Calculated properties

Within G0W0 with spin-orbit coupling, Tl3AsSe3 [R3m] is found to have a calculated E_g of 1.26 eV. Experimentally, it has a band gap of 1.3 eV.
monoclinic Rh₆Ni₂W [C2/m] was studied in HSE06, where its calculated E_g equals 0.00 eV.
Within r2SCAN, monoclinic Er₂TbNa₃S₆ [C2/m] (remark: 4f levels left out) is found to have a calculated E_g of 2.68 eV.
A randomly substituted solid solution of CuSc₀.₁Ga₀.₉O₂ [R3̄m] was studied in HSE06, where its calculated E_g equals 2.56 eV.
cubic In₅AgO₈ [F4̄3m] was studied in HSE06, where its calculated E_g equals 0.30 eV.
triclinic Fr₂PS₅ [P1̄] was studied in r²SCAN+rVV10, where its calculated E_g equals 2.42 eV.
tetragonal ordered AlSb₀.₅P₀.₅ [I4̄2d] was studied in HSE06+D3, where its calculated E_g equals 1.74 eV.
tetragonal Mn₂RaAs₂ [I4/mmm] was studied in HSE06, where its calculated E_g equals 1.10 eV.